{"formula": "Co2WCl7", "sg": "P2/c", "xc": "r²SCAN+U+rVV10", "volume of the unit cell (20 atoms) [Å³]": 518.0, "volume per atom [Å³]": 25.90}
{"formula": "monoclinic Cr₂Se₃", "sg": "C2/m", "xc": "r²SCAN+rVV10", "cell volume [Å³]": 408.0, "number of formula units Z": 4}
{"formula": "rhombohedral CsNCO", "sg": "R3m", "xc": "DFT-HSE06", "unit cell volume (hexagonal axes) [Å³]": 331.6, "number of atoms in the cell": 12}
{"formula": "Tl2Ag2HgZn3As4Se12", "sg": "P1", "xc": "DFT-r2SCAN", "cell volume V [Å³]": 637.9, "number of formula units Z": 1}
{"formula": "rhombohedral SrAl₂TiO₆", "sg": "R32", "xc": "MACE-MPA-0 (machine-learned potential)", "conventional cell volume (hexagonal axes, 30 atoms) [Å³]": 312.1, "volume per atom [Å³]": 10.40}
{"formula": "cubic Tb₂Ni₂O₇", "sg": "Fd-3m", "xc": "r²SCAN+U", "unit-cell volume (Z = 8) [Å³]": 954.8}
{"formula": "Ag3NbO4", "sg": "I-42m", "xc": "DFT-r2SCAN", "unit-cell volume (16 atoms) [Å³]": 261.0}
{"formula": "orthorhombic In₃AlSb₄", "sg": "Amm2", "xc": "DFT-HSE06", "unit-cell volume (16 atoms) [Å³]": 536.2}
{"formula": "tetragonal Hf₆CoCu", "sg": "I4/mmm", "xc": "DFT-r2SCAN", "conventional cell volume [Å³]": 307.5, "number of atoms in the cell": 16, "volume per atom [Å³]": 19.22}
{"formula": "hexagonal ZnTi₂VN₂", "sg": "P6₃/mmc", "xc": "DFT-r2SCAN", "volume of the conventional unit cell (Z = 2) [Å³]": 140.6}
{"formula": "monoclinic Ca₃Pd₇Si₄", "sg": "C2/m", "xc": "DFT-r2SCAN", "conventional cell volume (28 atoms) [Å³]": 479.4}
{"formula": "rhombohedral Ca₂Cd₃Zn", "sg": "R-3m", "xc": "DFT-r2SCAN", "cell volume (hexagonal axes, 18 atoms) [Å³]": 427.3}
{"formula": "rhombohedral Cs₂ThMo₃O₁₂", "sg": "R3", "xc": "DFT-r2SCAN", "volume of the unit cell (hexagonal axes, Z = 3) [Å³]": 1017, "volume per atom [Å³]": 18.83}
{"formula": "Na3SbS2Se2", "sg": "Fmm2", "xc": "PET-OMAD-S (machine-learned potential)", "volume of the unit cell (32 atoms) [Å³]": 773.1}
{"formula": "monoclinic K₂Co₂O₅", "sg": "C2/m", "xc": "r²SCAN+U", "volume of the unit cell (Z = 4) [Å³]": 590.8, "volume per atom [Å³]": 16.41}
{"formula": "monoclinic CaMgTaN₃", "sg": "P2₁/m", "xc": "PET-MAD-S 1.6 (machine-learned potential)", "cell volume (Z = 2) [Å³]": 140.7}
{"formula": "Zr2SiAsTe2", "sg": "P-4m2", "xc": "rVV10", "cell volume V (Z = 1) [Å³]": 144.6}
{"formula": "hexagonal LaRhIn", "sg": "P-62m", "xc": "DFT-r2SCAN", "unit cell volume (Z = 3) [Å³]": 209.2}
{"formula": "antifluorite Mg₂Ge", "sg": "Fm-3m", "xc": "DFT-PBEsol", "conventional cell volume [Å³]": 257.1, "number of formula units Z": 4, "volume per atom [Å³]": 21.43}
{"formula": "monoclinic ZrTi₅N", "sg": "Cm", "xc": "PET-OMat-S (machine-learned potential)", "unit cell volume [Å³]": 228.6, "number of formula units Z": 2, "volume per atom [Å³]": 16.33}
{"formula": "trigonal Ba₄Te₂I₃", "sg": "P-3m1", "xc": "DFT-r2SCAN", "volume of the conventional unit cell (9 atoms) [Å³]": 422.3}
{"formula": "monoclinic CrNb₄V₂SiO₂₀", "sg": "P2", "xc": "r²SCAN+rVV10", "unit-cell volume (28 atoms) [Å³]": 350.6, "volume per atom [Å³]": 12.52}
{"formula": "trigonal MgSi₅", "sg": "P31m", "xc": "DFT-PBEsol", "volume of the unit cell (Z = 12) [Å³]": 1422, "volume per atom [Å³]": 19.75}
{"formula": "monoclinic InGa₂As₂Sb", "sg": "Cm", "xc": "SevenNet-l3i5 (machine-learned potential)", "conventional cell volume [Å³]": 330.7, "number of atoms in the cell": 12}
{"formula": "trigonal Ti₂Ru", "sg": "P-3m1", "xc": "DFT-r2SCAN", "cell volume (6 atoms) [Å³]": 91.29}
{"formula": "CaMnAlO4", "sg": "Pnma", "xc": "DFT-r2SCAN", "cell volume V (28 atoms) [Å³]": 344.1, "volume per atom [Å³]": 12.29}
{"formula": "Rb2Au2I5Cl", "sg": "Cm", "xc": "DFT-PBEsol", "volume of the conventional unit cell (20 atoms) [Å³]": 747.3}
{"formula": "cubic ReTe₂", "sg": "Pa-3", "xc": "DFT-r2SCAN", "cell volume [Å³]": 278.1, "number of formula units Z": 4}
{"formula": "monoclinic MgTiVO₄", "sg": "Cm", "xc": "DFT-r2SCAN", "remark": "not the ground state", "unit cell volume (14 atoms) [Å³]": 145.4}
{"formula": "Sr3Ga2NbO9", "sg": "P-3m1", "xc": "DFT-r2SCAN", "unit cell volume [Å³]": 182.8, "number of atoms in the cell": 15}
{"formula": "Cr5C2Se", "sg": "Cmmm", "xc": "DFT-r2SCAN", "unit-cell volume (Z = 6) [Å³]": 628.3, "volume per atom [Å³]": 13.09}
{"formula": "tetragonal HfZrN₂O", "sg": "I4mm", "xc": "DFT (LDA)", "volume of the conventional unit cell [Å³]": 169.7, "number of formula units Z": 2}